Within r²SCAN, copper germanium telluride(011) (Pnma, orthorhombic) is found to have a surface energy σ of 0.28 J/m2.